Calculated properties

DFT-PBE run on CoZrP2 (P4/nmm) finished: volume of the unit cell = 115.2 Å³, number of atoms in the cell = 8, volume per atom = 14.40 Å³
DFT-r2SCAN run on Zr3C2 (Fddd) finished: volume of the unit cell = 1259 Å³, number of formula units Z = 16
DFT-r2SCAN run on SnWO5 (Pm) finished: volume of the unit cell = 179.3 Å³, number of formula units Z = 2
DFT-HSE06 run on SrAsP2 (P-1) finished: volume of the unit cell = 188.0 Å³, number of atoms in the cell = 8
r2SCAN+rVV10 run on RuAsTe (P2_1/c) finished: volume of the unit cell (Z = 4) = 236.6 Å³
Hartree-Fock+SOC run on magnesium orthotitanate (C2/m) finished: volume of the unit cell = 160.9 Å³, number of atoms in the cell = 14, volume per atom = 11.49 Å³
DFT-PBEsol run on PtAl4Pb (P4/mmm) finished: volume of the unit cell = 121.7 Å³, number of atoms in the cell = 6
HSE06+D3 run on Sc2Sb2S3Te3 (Pm) finished: volume of the unit cell (10 atoms) = 274.7 Å³, volume per atom = 27.47 Å³
DFT-r2SCAN run on Rb2HgSn (Cmcm) finished: volume of the unit cell = 669.1 Å³, number of formula units Z = 4
DFT-r2SCAN run on Pd15ZnBi4 (P4/mmm) finished: volume of the unit cell (20 atoms) = 333.8 Å³
DFT-PBEsol run on CdZnSn2O6 (R3) finished: volume of the unit cell (hexagonal axes) = 366.1 Å³, number of formula units Z = 3, volume per atom = 12.20 Å³
DFT-r2SCAN run on potassium disulfate (C2) finished: volume of the unit cell = 363.2 Å³, number of atoms in the cell = 22
HSE06+D3 run on Ag2InGaTe4 (I-4) finished: volume of the unit cell = 492.2 Å³, number of atoms in the cell = 16
PET-OMAD-S (machine-learned potential) run on Y2Sc3AlN6 (Cm) finished: volume of the unit cell = 287.3 Å³, number of formula units Z = 2, volume per atom = 11.97 Å³
DFT-PBEsol run on Ag3CdHg2P3S12 (C2) finished: volume of the unit cell = 987.2 Å³, number of atoms in the cell = 42
DFT-r2SCAN run on Ir2Rh3Pt2 (C2/m) finished: volume of the unit cell = 200.0 Å³, number of atoms in the cell = 14